Computed values

Au2GeS3 in Cmc21; PBEsol (remark: without LO-TO splitting); highest Γ-point phonon frequency: 408 cm-1
SnSe2 on Mo0.25W0.75Te2; r²SCAN+rVV10 (remark: unreliable, as it has next to no gap); Eb: 15.40 meV Å⁻²; d_interlayer: 3.684 angstrom; interface dipole Δ: 0.388 eV
YV2Co2 in I4/mmm, #139; MACE-MPA-0 (machine-learned potential) (remark: doubtful: it relaxed to a cell whose proportions differ from the given one's by over 8%); ΔEf: -0.1 eV/atom
magnesium hydrogen selenite in P21/c, #14; r²SCAN; slope of the CB edge energy vs. temperature at T = 300 K in a fixed cell: -0.67 meV/K; zero-point renormalization of the conduction band minimum at fixed lattice parameters: -398 meV; electron–phonon renormalisation of the conduction band minimum at 300 K with fixed lattice parameters: -508 meV
Au12Cu3Zn in P4/mmm, #123; r²SCAN+SOC (remark: doubtful); average DOS within approximately ±0.4 eV of the Fermi level: 0.314 states/eV per atom
La2ScRh3As4 in P-4m2, #115; r²SCAN; ⟨ε2^inter⟩ (800–2500 nm): 20
ZrTiCu in P4/nmm, #129; MACE-MPA-0 (machine-learned potential); volume: 17 Å^3/atom
NiGeO3 in Pmma, #51; r²SCAN+U; maximum integrated spin magnetization within an atomic sphere: 1.69 μ_B; energy difference E_non-AM − EAM between the most stable non-altermagnetic and altermagnetic orders: -1.8 meV per magnetic atom
V3O5F in P2/m, #10; r²SCAN+U; effective density of states for holes at T = 300 K: 3.6e+20 cm^-3; energy offset ΔE to the next same-spin valence band: 0.02 eV; ΔE to VB top of opposite spin: 1.65 eV
InAlRuO6 in P-31c, #163, temp. 300 K; r²SCAN; 100 × F_cubic/F_harmonic at classical thermal displacements: 15; percentage contribution of four-phonon processes to the scattering of heat-carrying phonons: 4; off-diagonal contribution to lattice thermal conductivity in percent: 4
Ta2MoO6 in C2/m, #12; r²SCAN; energy above the hull (EAH): 180 meV atom⁻¹; crystal binding energy relative to isolated atoms: 6.86 eV/atom; density: 8.72 g/cm3; formation enthalpy with spin-orbit coupling: -2.571 eV/atom
AlAsS4 in P-42c, #112; r²SCAN+rVV10; ΔEf: -0.5 eV/atom
TcPt3O6 in Cmmm, #65; PBEsol+DMFT; maximum long-time d-shell magnetic moment in the paramagnetic phase: 0.018 μ_B; largest equal-time local magnetic moment of any d shell: 1.128 μ_B; quasiparticle mass enhancement 1/Z: 1.015
Ir2CuO6(1 0 0) surface in P42/mnm, #136, 8.9 Å thin film; r²SCAN; E_surf: 1.7 J/m²
aluminium nitride, substitutional phosphorus on the aluminum site (PAl), growth conditions most conducive to defect formation; r²SCAN with HSE06 band edges; midgap formation energy: 1.20 eV
InGaSe3 in Cc; r²SCAN+rVV10; CBM effective mass: 0.17 m₀
Sr2ZnPAs, thin (100)-oriented layer, thickness ≈ 14 Å, indices referred to the ordered cell, Bi substituted for the outermost P; PBEsol; mean nearest-neighbour distance: 2.703 angstrom; thickness between the outermost atoms: 13.84 angstrom; distance from a substituted site to the nearest host atom in the film: 2.710 angstrom
NiAs-type TiSe in P63/mmc, -1% biaxial strain in the (11-20) plane; PBEsol; average DOS within approximately ±0.2 eV of the Fermi level: 0.566 states/eV per atom; Fermi-surface average of vF: 2.484 10⁵ m/s; strain energy Es: 2.401 meV atom⁻¹; average in-plane normal stress (+ tensile, − compressive): -2.393 GPa
LiYAuTl in F-43m, #216; vdW-DF; volume: 22 Å^3/atom
ordered Cs1.5K0.5CdSn in Pm, #6; r²SCAN; calculated band gap: 0.5 eV
Hf3Zr2Si4(1 0 2) surface in P41212, #92; r²SCAN; work function Φ: 3.9 eV
ScCr2AlO6 in R3; PBEsol; lowest zone-centre optic mode frequency (negative when imaginary): 228.3 cm-1
mackinawite (FeS) in P4/nmm, at 300 K; r²SCAN+rVV10; median vg (heat carriers, lowest-κ direction): 1.4 km/s; median relaxation time τ of the heat carriers in the most thermally resistive direction: 41 ps
ordered Cd0.5Mg0.125Zn0.375S0.25Te0.75 in Cm, #8; PBEsol; ΔEf: -0.5 eV/atom
CaNiF6 in R-3, #148; LDA; calculated band gap: 1.5 eV
Tl2ScNb6Cl18 in R-3; r²SCAN; net spin moment: 0.0 μB/atom
amorphous Ge21Si18S61; r²SCAN+rVV10 (remark: a learned potential made the glass); electronic dielectric constant: 5.16; static dielectric constant (electronic + ionic): 8.52
Zr2ON2 in P1, F on O's site, site 1a at 0.02 0.75 0.03; HSE06; charge-state transition level (1+/0) referenced to the VBM: 2.64 eV; donor ionization energy (1+/0): 0.01 eV
Nb4Al3 in I4/mmm, #139, -3% equibiaxial strain in (001); PET-OMat-S (machine-learned potential); strain energy Es: 22.97 meV atom⁻¹; average in-plane normal stress (+ tensile, − compressive): -7.168 GPa
TaZn7 in Fm-3m, #225; PET-OMat-S (machine-learned potential); polycrystalline P-wave velocity: 3.958 km/s; polycrystalline transverse sound velocity: 1.949 km/s; elastic Debye temperature θD: 261.6 K
Ba2CaBiO6 in R-3, #148, neutral barium vacancy (VBa), 30-atom supercell; PBEsol; average DOS within approximately ±0.4 eV of the Fermi level: 0.983 states/eV per atom
Mo3Cr3Si2 in R32; r²SCAN; abs(CQ) for Cr: 1.19 MHz; highest NQR transition frequency for Cr: 0.598 MHz; electric field gradient Vzz at Si: 0.07 ×10²¹ V/m²; asymmetry parameter η of the Si EFG tensor: 0.40